Computed values

Q: What does r2SCAN give for La4Mg7Ge6 [C2/m]?
A: The magnetic moment is 0.06 μB/atom.

Task: estimate the r2SCAN result for V5MnFe4 [P4/mmm] (+3% biaxial strain in the (001) plane, other dimensions held) (remark: doubtful).
Answer: magnetic moment 0.34 μB/atom

Q: What does r2SCAN+rVV10 give for monoclinic Ga2Eu3As4 [#15]?
A: The magnetic moment is 2.33 μB/atom.

Task: estimate the r2SCAN+rVV10 result for monoclinic Cr3Fr2Se6 [#12].
Answer: magnetic moment 0.74 μB/atom

Q: What does HSE06 give for tetragonal AlZn2CuTe4 [#121]?
A: The magnetic moment is 0.00 μB/atom.

Task: estimate the PBEsol result for tetragonal ZnCd7Cu16O32 [#82].
Answer: magnetic moment 0.00 μB/atom

Task: estimate the r2SCAN result for tetragonal Rh4CoV4 [#139].
Answer: magnetic moment 0.14 μB/atom

Q: What does rSCAN give for trigonal GaFeRbF6 [#149] (sheared by +2.4% between the [0001] and [1-100] axes)?
A: The magnetic moment is 0.44 μB/atom.

Q: What does r2SCAN+rVV10 give for triclinic ZrBiO4 [#2]?
A: The magnetic moment is 0.00 μB/atom.

Task: estimate the r2SCAN+rVV10 result for orthorhombic AlHgSiSb3 [#20].
Answer: magnetic moment 0.00 μB/atom

Task: estimate the LDA result for monoclinic MnGaLi2Se4 [#10] (FM ordering).
Answer: magnetic moment 0.44 μB/atom

Q: What does r2SCAN give for tetragonal Re2Cr3Ba3Rb2O20 [#82]?
A: The magnetic moment is 0.00 μB/atom.

Q: What does BEEF-vdW give for hexagonal AlPdU [#189]?
A: The magnetic moment is 0.82 μB/atom.

Q: What does r2SCAN give for hexagonal AlCo5 [#189]?
A: The magnetic moment is 1.41 μB/atom.

Q: What does r2SCAN+U give for monoclinic Cr2ZnCuBa2F14 [#15]?
A: The magnetic moment is 0.25 μB/atom.

Q: What does r2SCAN give for Ba6Ca [R-3m]?
A: The magnetic moment is 0.00 μB/atom.

Task: estimate the r2SCAN result for monoclinic Cu2CaK2Ge2Se6 [#5].
Answer: magnetic moment 0.00 μB/atom

Task: estimate the r2SCAN result for Ca3LaAs3 [R3c].
Answer: magnetic moment 0.00 μB/atom

Task: estimate the r2SCAN result for cubic Nb3Ti [#225].
Answer: magnetic moment 0.33 μB/atom

Q: What does r2SCAN+U give for hexagonal ferric arsenate [#181]?
A: The magnetic moment is 0.00 μB/atom.

Q: What does r2SCAN give for Tl2Fe2USe4 [C2/m]?
A: The magnetic moment is 0.44 μB/atom.

Task: estimate the r2SCAN+rVV10 result for orthorhombic CdMg2SeS2 [#36].
Answer: magnetic moment 0.00 μB/atom

Q: What does r2SCAN give for hexagonal MnEuOS [#186]?
A: The magnetic moment is 0.00 μB/atom.

Q: What does r2SCAN give for orthorhombic InSc3 [#59]?
A: The magnetic moment is 0.48 μB/atom.
In the lab, InSc3 (P63/mmc) shows a saturation moment per atom of 0.05 μB.

Q: What does LDA give for the tetragonal InPu (110) surface [#123] (11.0-Å-thick slab)?
A: The magnetic moment is 2.76 μB/atom.

Q: What does r2SCAN+U give for orthorhombic V3Mn2O8 [#29]?
A: The magnetic moment is 1.00 μB/atom.

Q: What does BEEF-vdW give for LiThTl2 [Fm-3m]?
A: The magnetic moment is 0.00 μB/atom.

Q: What does r2SCAN give for tetragonal PtCo5Mg2B2 [#127]?
A: The magnetic moment is 0.42 μB/atom.

Task: estimate the r2SCAN result for Sc4Co3Ru [P4/mmm].
Answer: magnetic moment 0.00 μB/atom

Task: estimate the r2SCAN result for tetragonal Ga3CoMn2 [#123].
Answer: magnetic moment 0.00 μB/atom

Task: estimate the HSE06 result for K3Ta(O2)4 [I-42m].
Answer: magnetic moment 0.00 μB/atom

Q: What does r2SCAN+U give for NiC2O4 [P21/c]?
A: The magnetic moment is 0.00 μB/atom.